- trigonal PbGaSbO₆ (P3̄1c): r²SCAN r2SCAN band gap before spin-orbit correction 0.44 eV
- monoclinic Tl₃La₂ScS₆ (C2/m): r²SCAN r2SCAN band gap before spin-orbit correction 1.73 eV
- triclinic ZnIn₂Te₂Se₂ (P1): r²SCAN r2SCAN band gap before spin-orbit correction 1.27 eV
- orthorhombic BeB₂H₆ (Ibam): r²SCAN r2SCAN band gap before spin-orbit correction 5.67 eV
- cubic Zn₄OS₃ (P4̄3m): r²SCAN r2SCAN band gap before spin-orbit correction 1.54 eV
- monoclinic Ca₃Si₈P₁₄ (P2₁/c): r²SCAN r2SCAN band gap before spin-orbit correction 1.12 eV
- monoclinic LiSrYSe₃ (C2/m): r²SCAN r2SCAN band gap before spin-orbit correction 1.71 eV
- NaPtPaS3 (Cmcm): r²SCAN r2SCAN band gap before spin-orbit correction 0.62 eV